Computed values

crystal	symmetry	case	functional	remark	result
Ag2HgSiS4	I-42m, no. 121	-	r²SCAN + SOC	The undoped crystal's own electrons and holes change the coefficient by 10 μV/K or more up to 10¹⁹ per cm³ at 900 K, and the second set's often at heavier doping and lower temperature too. Those values hang on the gap, and on giving electrons and holes the same relaxation time. r2SCAN usually makes a gap too narrow. HSE06 gives these bands a gap of 1.53 eV	undoped conductivity over relaxation time (a, 600 K) 0.0034 ×10¹⁸ per Ω m s; undoped conductivity over relaxation time (a, 900 K) 0.078 ×10¹⁸ per Ω m s; undoped conductivity over relaxation time (c, 600 K) 0.0016 ×10¹⁸ per Ω m s; undoped conductivity over relaxation time (c, 900 K) 0.038 ×10¹⁸ per Ω m s
(001) CaIrGaAl surface	C2/m, no. 12	21.3 Å film	PBEsol	-	work function 3.98 eV
SrRhCu	C2/m, no. 12	-	r²SCAN	-	states at the Fermi level 0.56 per eV per atom
PtAu2Ag4	Cmmm, no. 65	-	EAM (force field)	without LO-TO splitting	top optical phonon 178 cm⁻¹